Calculations on monoclinic Cu4CdHgSi2O8 [Pm] with r2SCAN yield a cell volume of 191.4 Å³ and a number of formula units Z of 1. With r²SCAN+U+rVV10, we obtain for trigonal TlRhVCl6 [P312] a cell volume of 237.3 Å³ and a number of atoms in the cell of 9. With PBEsol, we obtain for hexagonal BaAgBi [P6_3/mmc] a cell volume of 191.6 Å³ and a number of formula units Z of 2. With PBE, we obtain for orthorhombic Dy3Mn2Ga3 [Cmcm] a cell volume of 668.8 Å³, a number of formula units Z of 4 and a volume per atom of 20.90 Å³.